{"formula": "Zn7S5Se2", "sg": "I-4m2, no. 119", "xc": "SevenNet-l3i5+D3(BJ) (machine-learned potential)", "volume of the conventional unit cell (Z = 2) [Å³]": 571.5}
{"formula": "cubic strontium hafnate", "xc": "DFT-PBE", "cell volume [Å³]": 70.89, "number of atoms in the cell": 5}
{"formula": "CoMn2NbO6", "sg": "P1, no. 1", "xc": "DFT-r2SCAN", "volume of the conventional unit cell (Z = 1) [Å³]": 109.3}
{"formula": "SrCaCd2P3", "sg": "Cm, no. 8", "xc": "DFT-HSE06", "cell volume (Z = 4) [Å³]": 658.1}
{"formula": "Ti2Ta2W2C3", "sg": "C2/m, no. 12", "xc": "MACE-MPA-0 (machine-learned potential)", "unit cell volume [Å³]": 234.4, "number of atoms in the cell": 18}
{"formula": "1T-HfSe2", "sg": "P-3m1", "xc": "vdW-DF2", "unit cell volume [Å³]": 84.01, "number of atoms in the cell": 3, "volume per atom [Å³]": 28.00}
{"formula": "Ti3Nb3Si4", "sg": "Amm2", "xc": "DFT-r2SCAN", "volume of the conventional unit cell [Å³]": 308.6, "number of formula units Z": 2}
{"formula": "Ta5NbC4", "sg": "P4/m", "xc": "PET-OMat-S (machine-learned potential)", "unit-cell volume [Å³]": 122.5, "number of formula units Z": 1}
{"formula": "Mg3WN3", "sg": "Cmcm, no. 63", "xc": "DFT-r2SCAN", "unit cell volume [Å³]": 321.4, "number of formula units Z": 4}
{"formula": "Zr6Ru5Pd", "sg": "Immm", "xc": "PET-MAD-S 1.6 (machine-learned potential)", "conventional cell volume [Å³]": 426.6, "number of atoms in the cell": 24}
{"formula": "CaZrC4", "sg": "P-1, no. 2", "xc": "PET-OMat-S (machine-learned potential)", "unit cell volume [Å³]": 78.53, "number of formula units Z": 1, "volume per atom [Å³]": 13.09}
{"formula": "HZO", "sg": "I41/amd, no. 141", "xc": "PET-MAD-S 1.6 (machine-learned potential)", "unit cell volume (24 atoms) [Å³]": 260.3}
{"formula": "HfZr2Co6Sn3", "sg": "Immm, no. 71", "xc": "DFT-PBEsol", "unit cell volume [Å³]": 356.3, "number of atoms in the cell": 24}
{"formula": "ReO2F2", "sg": "P4/mmm, no. 123", "xc": "r²SCAN+rVV10", "unit cell volume [Å³]": 90.65, "number of atoms in the cell": 5}
{"formula": "CuAgB2O4", "sg": "C2, no. 5", "xc": "rVV10", "unit cell volume (16 atoms) [Å³]": 189.7, "volume per atom [Å³]": 11.86}
{"formula": "RbMgNaTe2", "sg": "I-4m2", "xc": "AM05", "unit-cell volume (10 atoms) [Å³]": 353.3, "volume per atom [Å³]": 35.33}